| Compound | Symmetry | Theory | Remark | Result |
|---|---|---|---|---|
| CdHgS2 | P-4m2 | PBEsol | - | unit cell volume (4 atoms) 100.6 Å³ |
| W4CoNi | R-3m | PBEsol | - | cell volume V (hexagonal axes, 18 atoms) 278.3 Å³ |
| Mg2MnFe2O5 | P1 | PBE+U | - | unit cell volume 103.4 Å³; number of formula units Z 1 |
| TaW3Se8 | Pmm2 | GFN1-xTB (tight binding) | - | unit cell volume (Z = 1) 222.3 Å³; volume per atom 18.52 Å³ |
| cubic antiperovskite Ca3GeO | Pm-3m | MACE-MPA-0 (machine-learned potential) | - | cell volume V 109.3 Å³; number of atoms in the cell 5 |
| PuSbOSe2 | P4/nmm | r2SCAN+rVV10 | - | volume of the conventional unit cell (Z = 2) 223.1 Å³ |
| MgCr2Te3 | P63/mmc | r2SCAN | - | unit cell volume (Z = 2) 295.0 Å³ |
| Ca7SnTe8F48 | R3m | r2SCAN0 | - | unit-cell volume (hexagonal axes, 192 atoms) 3694 Å³ |
| V3GeC | Cmcm | r2SCAN | - | cell volume (Z = 4) 238.4 Å³ |
| InGaSb2 | R-3m | r2SCAN | - | unit cell volume (hexagonal axes) 310.7 Å³; number of atoms in the cell 12 |
| BaTh2Si6 | P6/mmm | r2SCAN | - | volume of the conventional unit cell 197.7 Å³; number of atoms in the cell 9 |
| HgScAlSe2Te2 | C2 | r2SCAN | - | unit cell volume (Z = 2) 441.1 Å³ |
| Pb3CdSe4 | C2/m | r2SCAN | - | volume of the conventional unit cell (Z = 2) 445.2 Å³; volume per atom 27.82 Å³ |
| Ti4C2SbP | P-6m2 | r2SCAN | - | volume of the conventional unit cell (8 atoms) 109.8 Å³ |
| LuTi30C31 | R-3 | PBEsol | - | unit cell volume (hexagonal axes, Z = 3) 1860 Å³ |
| CrCo5 | Cmmm | r2SCAN | doubtful | unit cell volume (12 atoms) 133.7 Å³ |
| Pt2NiCuAl2 | R3m | HSE06 | - | volume of the conventional unit cell (hexagonal axes, Z = 3) 291.4 Å³; volume per atom 16.19 Å³ |
| Cu3Au-type TiPt3 | - | PBEsol | - | conventional cell volume (4 atoms) 59.30 Å³ |
| Bi7V24SbO72 | C2 | r2SCAN | - | unit cell volume 3191 Å³; number of atoms in the cell 208; volume per atom 15.34 Å³ |
| RbKBaSrI6 | R3 | SCAN+rVV10 | - | cell volume V (hexagonal axes) 1512 Å³; number of formula units Z 3 |
| CsBa2I5 | Cmcm | PBE | - | unit-cell volume 2118 Å³; number of formula units Z 4 |
| SrRh2Cu3 | P6/mmm | r2SCAN | - | conventional cell volume (18 atoms) 291.8 Å³ |
| TiRh2In | Fm-3m | LDA | - | conventional cell volume (Z = 4) 239.1 Å³; volume per atom 14.95 Å³ |
| ScRh2PtB | P4/mmm | HSE06 | - | conventional cell volume 69.59 Å³; number of formula units Z 1 |